DFT results

In2LiNb2Ti in P4/mmm, No. 123
functional: r2SCAN meta-GGA
unit cell volume (Z = 1): 112.2 Å³
volume per atom: 18.70 Å³

Al2Cu3Ni2Pt3 in Pm, No. 6
functional: DFT (PBEsol)
unit cell volume (10 atoms): 129.8 Å³

V in Im-3m
functional: DFT (PBEsol)
unit cell volume: 26.11 Å³
number of atoms in the cell: 2

Er5Sb2Si2 in Cmce, No. 64
functional: DFT-LDA
unit cell volume: 839.2 Å³
number of formula units Z: 4

GeNi2Sc2Si in P-6m2, No. 187
functional: PET-OMat-S (machine-learned potential)
unit cell volume: 92.17 Å³
number of formula units Z: 1
volume per atom: 15.36 Å³

Hg2Te5Zn3 in I-4m2, No. 119
functional: Stillinger-Weber (force field)
unit cell volume: 608.2 Å³
number of formula units Z: 2
volume per atom: 30.41 Å³

TiHfO4 in Pnc2
functional: PET-OMat-S (machine-learned potential)
unit cell volume: 138.2 Å³
number of atoms in the cell: 12

STeW in P-6m2, No. 187
functional: MACE-MPA-0+D3(BJ) (machine-learned potential)
unit cell volume (Z = 2): 126.2 Å³

Cu3Ge4InLa2 in P-4m2, No. 115
functional: r2SCAN meta-GGA
unit cell volume (10 atoms): 194.2 Å³

LiBC in P63/mmc
functional: HSE06 hybrid DFT
unit cell volume: 45.18 Å³
number of atoms in the cell: 6
volume per atom: 7.530 Å³

rock-salt AgCl in Fm-3m
functional: DFT (PBEsol)
unit cell volume (Z = 4): 161.7 Å³
volume per atom: 20.21 Å³

CaMgO2 in P3121
functional: HSE06 hybrid DFT
unit cell volume (Z = 3): 166.4 Å³
volume per atom: 13.87 Å³